Simulation summary

At the revPBE level, ZrMoTi2O8 (C222) (remark: another spin order may be lower) shows a magnetic moment per formula unit of 1.92 μB.

At the r2SCAN level, MnCo3B2 (Fmm2) shows a magnetic moment per formula unit of 6.61 μB.